Simulation summary

compound  space group  system  functional  remark  result  measured
Rh2 Sc1 Y1  P4/mmm, no. 123  -  r2SCAN meta-GGA  -  unscreened Drude plasma frequency ħω_p 4.73 eV; smallest principal value of unscreened ħω_p 4.67 eV; lowest bulk plasmon energy 10.92 eV; plasmonic figure of merit −ε′/ε″ at 633 nm 0.47; solar absorptance α_s (opaque) 40 %; luminous transmittance of a 10 nm thick film 45 %  -
Tl2Te  C2/c  -  r2SCAN+rVV10  -  E_form -0.3 eV atom⁻¹  formation enthalpy = -92 kJ/mol (298 K)
tin(II) sulfate  P1̄, no. 2  -  r2SCAN+rVV10  -  calculated lowest direct bandgap including spin-orbit interaction 4.45 eV  -
KBe2B2O4(BO3)  Pmn21  -  HSE06 hybrid DFT  -  calculated smallest valence-to-conduction band separation at the same k-point 6.78 eV; calculated band gap including spin-orbit coupling 6.72 eV  -
In2 Mo1 O6  P4₂/mnm, no. 136  self-localized electron  r2SCAN meta-GGA  no self-trapped carrier was found  trapping energy 0.00 eV  -
BaAgAmSe3  Cmcm  -  r2SCAN+rVV10  -  E_form -1.6 eV atom⁻¹  -
Cu1 Na1 Pa1 Se3  Cmcm, no. 63  -  r2SCAN meta-GGA  -  E_above_hull 0.0 meV per atom; atomisation energy per atom 4.45 eV atom⁻¹; density 6.19 g/cm3; E_form (SOC) -1.287 eV atom⁻¹  -
Ag1 Cd1 Cl4 Rb1  P2₁/m, no. 11  -  r2SCAN+rVV10  -  E_above_hull 84 meV per atom; atomisation energy per atom 2.93 eV atom⁻¹; density 3.86 g/cm3  -
Ag3 S1 Se3 V1  R3m, no. 160  vanadium vacancy defect  HSE06 hybrid DFT  -  (0/+) defect level above the top of the valence band 0.33 eV; (0/+) defect level below the bottom of the conduction band 1.22 eV; (-/0) defect level above the top of the valence band 0.93 eV; (-/0) defect level below the bottom of the conduction band 0.62 eV  -
potassium lutetium sulfide  R3̄m, no. 166  at 600 kelvin  r2SCAN meta-GGA  -  median velocity of phonons carrying heat along the best-conducting direction 1.6 km s⁻¹; κ-weighted median phonon lifetime for transport along the most conductive direction 5.1 ps  -
monoclinic TaNi₃  -  -  revPBE  -  net magnetization 0.0 μB/atom  -
La1 Mo1 O6 Ra2  Fm3̄m, no. 225  -  DFT (PBEsol)  -  volume 16 A^3/atom  -
C₁₃H₁₂N₄O  P1̄, no. 2  -  HSE06 hybrid DFT  -  calculated bandgap 3.6 eV  -
tantalum(III) chloride  C2/m, no. 12  -  r2SCAN+D4  -  E_form -1.5 eV atom⁻¹  TaCl3 (cubic): formation enthalpy = -552.3 kJ/mol, or -1.431 eV/atom (298 K)
I-42d ZnSnAs2(101) on I-42d CdSnAs2(101), fit 3  -  -  r2SCAN+rVV10 with dielectric-dependent hybrid r2SCAN band edges  not checked against measurements  hole barrier from ZnSnAs₂ into CdSnAs₂ 0.02 eV; electron barrier from CdSnAs₂ into ZnSnAs₂ 0.46 eV  -
B3 Eu1 Li1 S6  Cc, no. 9  -  r2SCAN meta-GGA  -  shortest B–S bond length 1.77 angstrom; shortest Li–S bond length 2.49 angstrom; shortest Eu–S bond length 2.98 angstrom  -